DFT results

monoclinic CsK₂Tl₂H₅ [C2/m] by rev-vdW-DF2 => calculated smallest direct gap 0.981 eV
monoclinic In₄SSeTe₄ [Pm], same cell size and shape as Sb₄SSeTe₄ by HISS => calculated smallest direct gap 0.652 eV
tetragonal LaSb₂O₄Cl [P4/mmm] by DFT (PBEsol) => calculated smallest direct gap 1.470 eV
tetragonal Ba₂MgTe₂F₂ [P4̄m2] by LAK => calculated smallest direct gap 2.942 eV